DFT results

monoclinic BiVSe4 [C2/m, no. 12], fixed BiTaSe4 cell / LDA / net magnetization 0.05 Bohr magnetons per atom
monoclinic NaV5Te8 [Cm, no. 8] / r2SCAN+rVV10 / net magnetization 0.00 Bohr magnetons per atom
triclinic Li2FeSi4O10 [P-1, no. 2] / r2SCAN+U / net magnetization 0.24 Bohr magnetons per atom
orthorhombic Ba2UTiTe7 [Pnma, no. 62] / r2SCAN+rVV10 / net magnetization 0.22 Bohr magnetons per atom
monoclinic Nb3P4 [P2_1/c, no. 14] / r2SCAN+rVV10 / net magnetization 0.00 Bohr magnetons per atom
cubic Laves phase NbCr2 / PBE+D3 / net magnetization 0.00 Bohr magnetons per atom
Zr2FeRu [P4/mmm] / r²SCAN / net magnetization 0.00 Bohr magnetons per atom
rhombohedral MgLa2CoO6 [R-3, no. 148] / PBEsol+SOC / net magnetization 0.10 Bohr magnetons per atom
cubic Ni5Se8 [F-43m, no. 216] / r²SCAN / net magnetization 0.00 Bohr magnetons per atom
monoclinic Nd11As12Se11 [C2/m, no. 12] / r2SCAN+rVV10 (remark: 4f moments left out) / net magnetization 0.00 Bohr magnetons per atom
rhombohedral calcium zirconate (CaZrO3) [R-3, no. 148] / r²SCAN / net magnetization 0.00 Bohr magnetons per atom
orthorhombic BaMgZnS3 [Pmn2_1, no. 31] / r²SCAN / net magnetization 0.00 Bohr magnetons per atom